Simulation summary

[r²SCAN+rVV10 shifted to the HSE06 gap] C18H22CuN4O8S2 [P-1, No. 2]: static refractive index n(0) = 1.77, ε∞ = 3.14, n at 589 nm = 1.82, Δn (long-wavelength limit) = 0.273, optical birefringence at 589 nm = 0.314, absorption threshold for vertical transitions at α = 1 μm⁻¹ = 3.70 eV
[r²SCAN shifted to the HSE06 gap] BFN2Sr2 [Pnma, No. 62]: static refractive index n(0) = 1.85, ε∞ = 3.42, n at 589 nm = 1.89, Δn (long-wavelength limit) = 0.160, optical birefringence at 589 nm = 0.184, Abbe number Vd = 27
[r²SCAN+rVV10 shifted to the HSE06 gap] Hf3Se8Ti [R-3m, No. 166]: static refractive index n(0) = 3.35, ε∞ = 11.2, n at 589 nm = 4.45, Δn (long-wavelength limit) = 0.817, optical birefringence at 589 nm = 1.455, absorption threshold for vertical transitions at α = 1 μm⁻¹ = 0.78 eV
[r²SCAN shifted to the HSE06 gap + spin-orbit coupling] F10FrY3 [Fm-3m, No. 225]: static refractive index n(0) = 1.57, ε∞ = 2.46, n at 589 nm = 1.58, Abbe number Vd = 93, absorption threshold for vertical transitions at α = 1 μm⁻¹ = 8.69 eV, computed absorption onset relative to the band gap = 0.09 eV
[r²SCAN shifted to the HSE06 gap] AcClO4Ru [C2/m, No. 12]: static refractive index n(0) = 1.98, ε∞ = 3.92, n at 589 nm = 2.08, Δn (long-wavelength limit) = 0.185, optical birefringence at 589 nm = 0.233, absorption threshold for vertical transitions at α = 1 μm⁻¹ = 2.52 eV
[r²SCAN shifted to the HSE06 gap] Bi2Li2NaY [P-3m1, No. 164]: static refractive index n(0) = 3.64, ε∞ = 13.3, n at 589 nm = 4.32, Δn (long-wavelength limit) = 0.005, optical birefringence at 589 nm = 0.707, absorption threshold for vertical transitions at α = 1 μm⁻¹ = 1.19 eV
[r²SCAN+U shifted to the HSE06 gap] AgCoF5 [C2/m]: static refractive index n(0) = 1.78, ε∞ = 3.18, n at 589 nm = 1.88, Δn (long-wavelength limit) = 0.439, optical birefringence at 589 nm = 0.547, Abbe number Vd = 9.6
[r²SCAN+rVV10 shifted to the HSE06 gap] C16H8F4I2N2O2 [P-1, No. 2]: static refractive index n(0) = 1.96, ε∞ = 3.85, n at 589 nm = 2.17, Δn (long-wavelength limit) = 0.846, optical birefringence at 589 nm = 1.255, absorption threshold for vertical transitions at α = 1 μm⁻¹ = 2.53 eV
[r²SCAN shifted to the HSE06 gap] AgAsO3 [R-3, No. 148]: static refractive index n(0) = 2.02, ε∞ = 4.09, n at 589 nm = 2.09, Δn (long-wavelength limit) = 0.027, optical birefringence at 589 nm = 0.031, absorption threshold for vertical transitions at α = 1 μm⁻¹ = 2.96 eV
[r²SCAN shifted to the HSE06 gap] In2P4SnZn [I-42m, No. 121]: static refractive index n(0) = 3.08, ε∞ = 9.51, n at 589 nm = 3.53, Δn (long-wavelength limit) = 0.010, optical birefringence at 589 nm = 0.012, absorption threshold for vertical transitions at α = 1 μm⁻¹ = 1.52 eV
[r²SCAN+U shifted to the HSE06 gap] AlMn3O8Rb [Cm, No. 8]: static refractive index n(0) = 2.32, ε∞ = 5.40, n at 589 nm = 2.46, Δn (long-wavelength limit) = 0.156, optical birefringence at 589 nm = 0.171, Abbe number Vd = 13
[r²SCAN+rVV10 shifted to the HSE06 gap] Br8CsSr2Y [P2/m, No. 10]: static refractive index n(0) = 1.74, ε∞ = 3.02, n at 589 nm = 1.77, Δn (long-wavelength limit) = 0.033, optical birefringence at 589 nm = 0.035, Abbe number Vd = 31
[r²SCAN shifted to the HSE06 gap] BrRe3S4 [P2_1/c, No. 14]: static refractive index n(0) = 2.85, ε∞ = 8.12, n at 589 nm = 3.15, Δn (long-wavelength limit) = 0.146, optical birefringence at 589 nm = 0.229, absorption threshold for vertical transitions at α = 1 μm⁻¹ = 2.57 eV
[r²SCAN+rVV10 shifted to the HSE06 gap] CaPaRb2Te4 [P2/m, No. 10]: static refractive index n(0) = 2.26, ε∞ = 5.11, n at 589 nm = 2.42, Δn (long-wavelength limit) = 0.124, optical birefringence at 589 nm = 0.208, absorption threshold for vertical transitions at α = 1 μm⁻¹ = 3.22 eV
[r²SCAN+rVV10 shifted to the HSE06 gap] C8H8N18O8 [P-1, No. 2]: static refractive index n(0) = 1.84, ε∞ = 3.38, n at 589 nm = 1.92, Δn (long-wavelength limit) = 0.609, optical birefringence at 589 nm = 0.726, Abbe number Vd = 11
[r²SCAN+rVV10 shifted to the HSE06 gap] CeI2LaO2 [P4mm, No. 99]: static refractive index n(0) = 1.96, ε∞ = 3.86, n at 589 nm = 2.00, Δn (long-wavelength limit) = 0.074, optical birefringence at 589 nm = 0.079, Abbe number Vd = 44
[r²SCAN shifted to the HSE06 gap] CaNbO2N (calcium niobium oxynitride) [Pmc2_1, No. 26]: static refractive index n(0) = 2.44, ε∞ = 5.97, n at 589 nm = 2.59, Δn (long-wavelength limit) = 0.332, optical birefringence at 589 nm = 0.448, Abbe number Vd = 12
[r²SCAN shifted to the HSE06 gap] Li3Cr2PuS6 [C2/m]: static refractive index n(0) = 2.65, ε∞ = 7.03, n at 589 nm = 2.89, Δn (long-wavelength limit) = 0.327, optical birefringence at 589 nm = 0.560, absorption threshold for vertical transitions at α = 1 μm⁻¹ = 1.89 eV
[r²SCAN shifted to the HSE06 gap] Ba6ZrO8 [Fm-3m]: static refractive index n(0) = 1.88, ε∞ = 3.55, n at 589 nm = 1.92, Abbe number Vd = 31, absorption threshold for vertical transitions at α = 1 μm⁻¹ = 4.18 eV, computed absorption onset relative to the band gap = 0.18 eV
[r²SCAN shifted to the HSE06 gap] HfZrO4 (hafnium zirconate) [I4_1md, No. 109]: static refractive index n(0) = 2.13, ε∞ = 4.54, n at 589 nm = 2.17, Δn (long-wavelength limit) = 0.096, optical birefringence at 589 nm = 0.103, Abbe number Vd = 45
[r²SCAN+rVV10 shifted to the HSE06 gap] Nb2S7Sb2 [Imm2, No. 44]: static refractive index n(0) = 3.52, ε∞ = 12.4, n at 589 nm = 3.73, Δn (long-wavelength limit) = 0.582, optical birefringence at 589 nm = 1.791, absorption threshold for vertical transitions at α = 1 μm⁻¹ = 1.04 eV
[r²SCAN+U shifted to the HSE06 gap] BaCoLi2O4 [I-42m, No. 121]: static refractive index n(0) = 2.03, ε∞ = 4.10, n at 589 nm = 2.15, Δn (long-wavelength limit) = 0.023, optical birefringence at 589 nm = 0.009, Abbe number Vd = 9.0
[r²SCAN+rVV10 shifted to the HSE06 gap] CuNaTe3U [Cmcm, No. 63]: static refractive index n(0) = 2.85, ε∞ = 8.14, n at 589 nm = 3.51, Δn (long-wavelength limit) = 0.312, optical birefringence at 589 nm = 0.949, absorption threshold for vertical transitions at α = 1 μm⁻¹ = 1.91 eV
[r²SCAN+rVV10 shifted to the HSE06 gap] Br6CsPTl2 [R3m, No. 160]: static refractive index n(0) = 2.18, ε∞ = 4.75, n at 589 nm = 2.36, Δn (long-wavelength limit) = 0.069, optical birefringence at 589 nm = 0.097, Abbe number Vd = 7.2